Formula  Space group  Case  measured  Functional  Remark  Surface semi-local DFT ionization potential (IP) [eV]  Surface semilocal EA [eV]
Rb4Y2CdHfO8  Cmce  (001) surface  -  r2SCAN+rVV10  -  1.17  -2.32
Li2GaAlTe2Se2  Pc  (010) surface, against: water  -  r2SCAN+rVV10  -  5.97  3.62
CsRbCu2TiSnO6  P21/m  (001) surface  -  r2SCAN+rVV10  -  2.54  1.09
gallium oxide (Ga2O3)  P-3m1, No. 164  (0001) surface plane  Ga2O3 (C2/m): surface electron affinity 4 eV (approximate)  r2SCAN+rVV10  -  8.68  7.25
CaGe2O5  Cmce  (001) surface  -  r2SCAN+rVV10  the crystal distorts in a learned potential  6.47  3.30
Fe2TiSi  Fm-3m, No. 225  (110) surface plane  -  r2SCAN+rVV10  -  4.53  3.73